* CoNbP₂ (Pnma): r2SCAN meta-GGA Nb 4d contribution to N(E_F) in states per eV per Nb atom 0.60, Co 3d contribution to N(E_F) in states per eV per Co atom 0.84, P 3p contribution to N(E_F) in states per eV per P atom 0.17
* YBaSe₂F (P4/mmm): r²SCAN+rVV10 Ba RMS displacement per axis at 0 K 0.048 Å, Y RMS displacement per axis at 0 K 0.037 Å, Se RMS displacement per axis at 0 K 0.050 Å, F RMS displacement per axis at 0 K 0.081 Å
* Ba2Au2AsP (P-6m2): r²SCAN+rVV10 plasma energy ħω_p 1.12 eV, root-mean-square Fermi velocity 4.66 ×10⁵ m/s, product of resistivity and mean free path 218 ×10⁻¹⁶ Ω m², lowest plasma frequency ω_p 0.41 eV, highest plasma frequency ω_p in any direction 1.34 eV, ρλ product along the best axis 161 ×10⁻¹⁶ Ω m²
* AlWB₄ (Immm): r2SCAN meta-GGA (remark: metallic, and in good metals electrons carry most of the heat) ratio of bulk modulus to shear modulus 1.64, P-wave velocity V_P 7.66 km/s, shear sound velocity 4.44 km/s, average acoustic velocity 4.93 km/s, Debye temperature T_D 717 K, lower limit of lattice thermal conductivity 2.2 W/(m·K)
* TiCuSn (P63/mmc): r2SCAN meta-GGA interband part of Im ε(ω) at a photon energy of 0.5 eV 42, interband part of Im ε(ω) at a photon energy of 0.75 eV 42, interband part of Im ε(ω) at a photon energy of 1 eV 32, interband part of Im ε(ω) at a photon energy of 1.25 eV 25, interband part of Im ε(ω) at a photon energy of 1.5 eV 19, interband part of Im ε(ω) at a photon energy of 2 eV 14
* Al₆GaHf₂ (C2/m): r2SCAN meta-GGA L* 83, a* value 0.00, CIELAB yellow-blue coordinate b* -1, chroma in the CIE L*a*b* colour space 1
* URa₂O₃N (Immm): r2SCAN meta-GGA E_coh 5.85 eV atom⁻¹, volumetric mass density 9.18 g/cm3, formation energy per atom including spin-orbit coupling -2.769 eV atom⁻¹
* film of ErAs on BAs(110): r2SCAN meta-GGA areal energy density of the interface 1.73 J/m^2